Simulation summary

Task: estimate the r2SCAN meta-GGA result for rhombohedral CsScTe5Zn3 [R3m].
Answer: total magnetic moment 0.00 μB/formula unit

Q: What does r2SCAN meta-GGA give for NiIn<sub>3</sub> intermetallic [P4<sub>2</sub>/mnm]?
A: The total magnetic moment is 0.00 μB/formula unit.

Task: estimate the r2SCAN meta-GGA result for ScHf [P-6m2] (remark: the magnetic order is undecided).
Answer: total magnetic moment 0.2 μB/formula unit

Q: What does r²SCAN+rVV10 give for LiGaSb4 [F222]?
A: The total magnetic moment is 0.00 μB/formula unit.

Task: estimate the r²SCAN+rVV10 result for Ti2V3P5 [P-6m2].
Answer: total magnetic moment 0.00 μB/formula unit

Q: What does r²SCAN+rVV10 give for HfTe<sub>3</sub> (hafnium tritelluride) [P2<sub>1</sub>/m]?
A: The total magnetic moment is 0.00 μB/formula unit.

Q: What does r²SCAN+rVV10 give for the thallium magnesium telluride Tl<sub>2</sub>Mg<sub>3</sub>Te<sub>4</sub> [P-3m1]?
A: The total magnetic moment is 0.00 μB/formula unit.

Q: What does r²SCANh give for the copper scandium titanium oxide Cu<sub>18</sub>Sc<sub>17</sub>TiO<sub>36</sub> [P-3m1] (remark: the magnetic order is undecided)?
A: The total magnetic moment is 1.00 μB/formula unit.

Q: What does r²SCAN+rVV10 give for InAlCl4 [Pnma]?
A: The total magnetic moment is 0.00 μB/formula unit.

Q: What does WC give for CoAu<sub>2</sub>In<sub>2</sub> intermetallic [P3m1] (remark: another spin order may be lower)?
A: The total magnetic moment is 0.92 μB/formula unit.

Task: estimate the DFT (PBE) result for MoW<sub>5</sub>CoIr intermetallic [Pmm2] (remark: another spin order may be lower).
Answer: total magnetic moment 1.30 μB/formula unit

Task: estimate the LDA+U result for the lithium manganese gallium oxide LiMn<sub>2</sub>GaO<sub>4</sub> [I-42m] (remark: not the ground state).
Answer: total magnetic moment 10.0 μB/formula unit

Q: What does r²SCAN+rVV10 give for MnLi<sub>5</sub> intermetallic [Cmmm] (remark: not the ground state)?
A: The total magnetic moment is 4.30 μB/formula unit.

Q: What does DFT-LDA give for Rh<sub>3</sub>Cu<sub>5</sub> intermetallic [Cmmm] (remark: doubtful)?
A: The total magnetic moment is 0.07 μB/formula unit.

Q: What does r2SCAN meta-GGA give for Pd<sub>6</sub>As<sub>2</sub>Se<sub>11</sub> [P1]?
A: The total magnetic moment is 0.00 μB/formula unit.

Q: What does HSE06 hybrid DFT give for PbNb<sub>2</sub>O<sub>6</sub> (lead metaniobate) [P-31m]?
A: The total magnetic moment is 0.00 μB/formula unit.

Task: estimate the optB86b-vdW result for GdScO3 [Pnma] (remark: in its own antiferromagnetic order).
Answer: total magnetic moment 0.00 μB/formula unit

Task: estimate the DFT (PBE) result for Fe3Ni2 [P4/mmm].
Answer: total magnetic moment 8.77 μB/formula unit

Task: estimate the vdW-DF-cx result for SrGe<sub>2</sub>Br<sub>6</sub> [R3].
Answer: total magnetic moment 0.00 μB/formula unit

Task: estimate the r²SCAN+rVV10 result for the tin tungsten selenide SnWSe<sub>5</sub> [Pca2<sub>1</sub>].
Answer: total magnetic moment 0.00 μB/formula unit

Q: What does M06-SX give for hematite (iron(III) oxide) (remark: other calculations of this phase find no net moment)?
A: The total magnetic moment is 10.00 μB/formula unit.

Q: What does DFT (PBE) give for Pd<sub>2</sub>FeCo intermetallic [Pmm2] (remark: another spin order may be lower)?
A: The total magnetic moment is 5.38 μB/formula unit.

Q: What does HSE06 hybrid DFT give for CuNi9O10 [P-1]?
A: The total magnetic moment is 1.0 μB/formula unit.

Task: estimate the r²SCAN+rVV10 result for the scandium bismuth antimonide Sc<sub>2</sub>BiSb [R-3m].
Answer: total magnetic moment 0.00 μB/formula unit

Task: estimate the r2SCAN meta-GGA result for MoCo<sub>4</sub> intermetallic [C2/m] (remark: another spin order may be lower).
Answer: total magnetic moment 5.55 μB/formula unit

Task: estimate the r2SCAN meta-GGA result for Ta8NiC4S8 [R-3m].
Answer: total magnetic moment 1.63 μB/formula unit

Task: estimate the r2SCAN meta-GGA result for Mn6PtGe2O9 [Fm-3m].
Answer: total magnetic moment 0.00 μB/formula unit

Q: What does DFT (PBEsol) give for delafossite silver nickelate [R-3m]?
A: The total magnetic moment is 0.00 μB/formula unit.

Task: estimate the HSE06 hybrid DFT result for the thallium tungsten oxide Tl<sub>2</sub>WO<sub>6</sub> [P2<sub>1</sub>2<sub>1</sub>2<sub>1</sub>].
Answer: total magnetic moment 0.00 μB/formula unit

Task: estimate the r2SCAN meta-GGA result for FePd<sub>6</sub>Bi intermetallic [Fm-3m].
Answer: total magnetic moment 0.00 μB/formula unit

Task: estimate the r²SCANh result for BaNiF<sub>4</sub> (barium nickel fluoride) [Cmc2<sub>1</sub>] (remark: in its own antiferromagnetic order).
Answer: total magnetic moment 0.00 μB/formula unit

Task: estimate the r²SCANh result for the lutetium tantalum niobium oxide Lu<sub>5</sub>Ta<sub>2</sub>Nb<sub>3</sub>O<sub>20</sub> [C2/c].
Answer: total magnetic moment 0.00 μB/formula unit